First-principles data

With r2SCAN, we obtain for substitutional Al on the Si site (Al_Si) in LaMo₂Si₂C (No. 123) (1 in 8) a lattice constant a of 4.239 Å, a c of 5.520 Å, an average distance from the impurity site to the 5 nearest atoms of 2.631 Å and a relative change in volume per atom of 0.901 %. With r2SCAN on a learned potential's paths, we obtain for Gd vacancy (V_Gd) diffusion in Gd₃Sc₅O₁₂ (No. 230) (ion charge: 3, path: the easiest) a migration energy of 2.71 eV. With r2SCAN, we obtain for LiSr₂AgO₄ (No. 123) (+1.5% uniaxial strain along [001]) a min. optical phonon freq. at Γ (imag. as negative) of 96.04 cm-1. With PBEsol, we obtain for a (112̄0)-oriented InSnSb surface (No. 186) (6.4 Å film) a ⟨dNN⟩ of 2.927 Å, a z_max − z_min of the slab's atomic positions of 4.604 Å and a minimum interatomic distance of 2.875 Å. Calculations on TaNi2Au (I-4m2) with r2SCAN yield a plasma frequency of 3.65 eV, a r.m.s. Fermi speed of 3.19 ×10⁵ m/s, a λ × ρ0 of 14.2 ×10⁻¹⁶ Ω m², a minimum plasma energy ħω_p of 2.04 eV, an ωp,max of 4.23 eV and a resistivity–mean free path product along the best axis of 10.9 ×10⁻¹⁶ Ω m². Calculations on Bi₁₂CoO₂₀ sillenite with r2SCAN+U yield a magnitude of the spin contribution to the cobalt magnetic moment in the presence of SOC of 2.97 μB and a net spin magnetisation including spin-orbit coupling of 4.99 μB per formula unit. Calculations on interstitial H (Hᵢ) in pyrite-type CdS₂ (No. 205) with HSE06 yield a transition level (−1/+1) above Ev of 0.57 eV and a transition level (−1/+1) below Ec of 1.63 eV. Calculations on a Ge-on-S antisite (Ge_S) in Mg₂GeS₄ (No. 62) (site 8d at 0.17 0.52 0.25) with r2SCAN with HSE06 band edges yield a free-to-bound emission linewidth at room temperature (hole capture in charge state 0) of 0.53 eV. Calculations on C₂₄H₂₈N₂O₆ (No. 2) with r2SCAN+SOC yield a valence-band spin splitting of 0.00 meV, a coefficient α of the SOC-induced valence-band spin splitting of 0.00 eV Å, a conduction-band spin splitting Δc of 0.00 meV and a k-linear conduction-band spin-splitting coefficient of 0.00 eV Å. Calculations on CaCrTeO₆ (No. 163) with r2SCAN yield an O quadrupolar coupling constant CQ (absolute value) of 6.06 MHz and a position of the highest-frequency peak in the oxygen NQR spectrum of 1.66 MHz. With r2SCAN, we obtain for Sr₂NiPdP₂ (No. 187) a shortest Ni–P distance of 2.33 Å, a shortest Pd–P distance of 2.33 Å and a shortest Sr–Ni distance of 3.20 Å. With r2SCAN, we obtain for beta-Ga₂O₃ (+1.2% biaxial strain in the (100) plane) a total (electronic + ionic) dielectric constant of 11. Measurements on unstrained Ga2O3 (C2/m) find a static permittivity of 9.93. Calculations on Cu₂GeSeS₂ (No. 44) with HSE06+SOC yield a maximum hole effective mass over all directions of 16 m_0, a DOS effective mass m*_DOS (holes) of 1.1 m_0 and a 300 K effective density of valence-band states NV of 2.9e+19 per cm³. With r2SCAN+rVV10, we obtain for Tl₃Sc₃PaSe₈ (No. 166) an E(VB) − E(VB−1) in the spin channel of the valence-band maximum of 0.65 eV. With r2SCAN+U, we obtain for CuNi₂F₆ (No. 136) a calculated minimum direct energy gap of 0.92 eV. With PBEsol, we obtain for Y6Al2N (Fm-3m) (remark: doubtful: two programs disagree under PBEsol) a dimensionless electron–phonon coupling λel-ph of 0.387.